1. LaGaTe2 (P21/m), Br on Te's site, site 2e at 0.7 0.25 0.42, in the growth that favours it most: r2SCAN+rVV10 with HSE06 band edges energy of formation for net charge +1 with the electron chemical potential at the VBM -0.10 eV, energy of formation for net charge 0 with the electron chemical potential at the VBM 1.42 eV
2. Zr2AgSn (No. 123): DFT-r2SCAN average partial charge on zirconium by Bader partitioning 1.02 e, average partial charge on silver by Bader partitioning -0.98 e, average partial charge on tin by Bader partitioning -1.06 e
3. β-Ga2O3, C_O–F_O complex: DFT-HSE06 (remark: C_O–F_O(+5) may not be converged; the host may rearrange around C_O–F_O(+3)) E(5+/3+) - E_VBM 1.88 eV, E_CBM - E(5+/3+) 2.30 eV
4. SrCu2SiTe4 (I-42m): DD-r2SCANH with spin-orbit coupling calculated band-gap energy 0.76 eV